formula, space group, functional, remark, result
LiNbSO6, R3, DFT (PBEsol), -, cell volume V (hexagonal axes) 256.9 Å³; number of atoms in the cell 27
CuCrSnSe4, Imma, DFT (r2SCAN), -, conventional cell volume 618.8 Å³; number of formula units Z 4
Sr3Pd4Bi2Sb2, P-3m1, r²SCAN+rVV10, -, conventional cell volume (11 atoms) 277.8 Å³
Sr2As2O2Se3, C2/m, DFT (r2SCAN), -, unit cell volume (18 atoms) 401.7 Å³
elpasolite Cs2KCrF6, -, HSEsol, -, cell volume (40 atoms) 708.7 Å³; volume per atom 17.72 Å³
KMnF4, Fdd2, DFT (r2SCAN), -, volume of the conventional unit cell 683.5 Å³; number of formula units Z 8; volume per atom 14.24 Å³
Cs3PS3, R3m, BLYP, doubtful: it relaxed to a cell whose proportions differ from the given one's by over 8%, "cell volume V (hexagonal axes, 21 atoms) 845.8 Å³"
ScZr2N, Cmmm, DFT (r2SCAN), -, unit-cell volume (8 atoms) 146.2 Å³; volume per atom 18.28 Å³